Calculated properties

Crystal, Symmetry, Theory, Result
ULi4S4, C2/m, r²SCAN, E_above_hull 26 meV atom⁻¹; atomization energy per atom 4.23 eV per atom; calculated density 3.49 g/cc; ΔEf with SOC -1.609 eV per atom
GdLiRb2F6, Fm-3m, r²SCAN, E_above_hull 47 meV atom⁻¹; atomization energy per atom 4.78 eV per atom; calculated density 4.70 g/cc
Cu3MnV4O14, P1, r²SCAN+U, E_above_hull 5 meV atom⁻¹; calculated density 3.76 g/cc
Pb2HgNpO6, R3, r²SCAN, E_above_hull 65 meV atom⁻¹; atomization energy per atom 4.52 eV per atom; calculated density 9.99 g/cc; ΔEf with SOC -1.732 eV per atom
CuSrAsSe3, P21/m, r²SCAN, E_above_hull 96 meV atom⁻¹; atomization energy per atom 3.50 eV per atom; calculated density 5.39 g/cc
NbInRa2O6, Fm-3m, r²SCAN, E_above_hull 0.0 meV atom⁻¹; atomization energy per atom 5.70 eV per atom; calculated density 8.48 g/cc; ΔEf with SOC -2.822 eV per atom
Al2MgTe2Se2, C2, r²SCAN+rVV10, E_above_hull 14 meV atom⁻¹; atomization energy per atom 3.72 eV per atom; calculated density 4.07 g/cc; ΔEf with SOC -0.899 eV per atom
MnNa3Cl6, P21/c, r²SCAN+U, E_above_hull 18 meV atom⁻¹; calculated density 2.45 g/cc
CdLaTlSe3, Cmcm, r²SCAN+rVV10, E_above_hull 43 meV atom⁻¹; atomization energy per atom 3.97 eV per atom; calculated density 6.45 g/cc; ΔEf with SOC -1.269 eV per atom
CsNaHfSe3, Cmcm, r²SCAN+rVV10, E_above_hull 43 meV atom⁻¹; atomization energy per atom 4.32 eV per atom; calculated density 4.98 g/cc; ΔEf with SOC -1.533 eV per atom
Sn3K2Cl8, C2/m, r²SCAN+rVV10, E_above_hull 74 meV atom⁻¹; atomization energy per atom 3.25 eV per atom; calculated density 2.92 g/cc; ΔEf with SOC -1.493 eV per atom
Cu2SrSe2, Fddd, r²SCAN, E_above_hull 106 meV atom⁻¹; atomization energy per atom 3.87 eV per atom; calculated density 5.76 g/cc
VScRbBr6, P-31c, r²SCAN+U+rVV10, E_above_hull 35 meV atom⁻¹; calculated density 3.60 g/cc
ZrIn3F7, P1, r²SCAN+rVV10, E_above_hull 60 meV atom⁻¹; atomization energy per atom 4.66 eV per atom; calculated density 4.90 g/cc
UCdSr2S5, Cmc21, r²SCAN+rVV10, E_above_hull 31 meV atom⁻¹; atomization energy per atom 4.83 eV per atom; calculated density 5.16 g/cc
Ba5SiSb2, Pnma, r²SCAN+rVV10, E_above_hull 0.0 meV atom⁻¹; atomization energy per atom 3.71 eV per atom; calculated density 4.91 g/cc; ΔEf with SOC -1.023 eV per atom
Re2MnSr4O12, R-3m, r²SCAN+U, E_above_hull 0.0 meV atom⁻¹; calculated density 6.65 g/cc; ΔEf with SOC -2.621 eV per atom
CdLiRbSe2, I-4m2, r²SCAN+rVV10, E_above_hull 0.0 meV atom⁻¹; atomization energy per atom 3.05 eV per atom; calculated density 4.57 g/cc
VI2Br, Amm2, r²SCAN+U+rVV10, E_above_hull 46 meV atom⁻¹; calculated density 4.71 g/cc; ΔEf with SOC -0.689 eV per atom
ZrBaSe3, Pnma, r²SCAN+rVV10, E_above_hull 0.0 meV atom⁻¹; atomization energy per atom 5.23 eV per atom; calculated density 5.66 g/cc
C12H12N4O7, P21, r²SCAN+rVV10, E_above_hull 376 meV atom⁻¹; atomization energy per atom 4.84 eV per atom; calculated density 1.67 g/cc
FrSiH3, Pnma, r²SCAN, E_above_hull 19 meV atom⁻¹; calculated density 3.78 g/cc; ΔEf with SOC -0.179 eV per atom
Ga2GeBr8, C2/m, r²SCAN+rVV10, E_above_hull 12 meV atom⁻¹; atomization energy per atom 2.82 eV per atom; calculated density 4.05 g/cc
NiCr2V3P6O24, P1, r²SCAN+U, E_above_hull 69 meV atom⁻¹; calculated density 3.51 g/cc
AgInSiS4, I-4, r²SCAN, E_above_hull 2 meV atom⁻¹; atomization energy per atom 3.77 eV per atom; calculated density 3.71 g/cc
CrCaNaCl6, P-31c, r²SCAN+U+rVV10, E_above_hull 21 meV atom⁻¹; calculated density 2.49 g/cc
C17H13IN2O2Pd, P-1, r²SCAN+rVV10, E_above_hull 220 meV atom⁻¹; atomization energy per atom 5.17 eV per atom; calculated density 2.16 g/cc; ΔEf with SOC -0.101 eV per atom
MnBr2·4H2O, P21/c, r²SCAN+U+rVV10, E_above_hull 0.0 meV atom⁻¹; calculated density 2.83 g/cc
AlAgTeS, Cc, r²SCAN+rVV10, E_above_hull 61 meV atom⁻¹; atomization energy per atom 3.74 eV per atom; calculated density 4.85 g/cc; ΔEf with SOC -0.612 eV per atom
NaCmSiO4, Pnma, r²SCAN, E_above_hull 6 meV atom⁻¹; atomization energy per atom 6.06 eV per atom; calculated density 6.15 g/cc; net magnetic moment 0.00 μB per formula unit; ΔEf with SOC -3.064 eV per atom
RhLiP2O7, P21, r²SCAN, E_above_hull 0.0 meV atom⁻¹; atomization energy per atom 5.13 eV per atom; calculated density 3.67 g/cc
Sn2Ni2TaSc, R3m, r²SCAN, E_above_hull 0.0 meV atom⁻¹; atomization energy per atom 5.18 eV per atom; calculated density 8.84 g/cc; ΔEf with SOC -0.545 eV per atom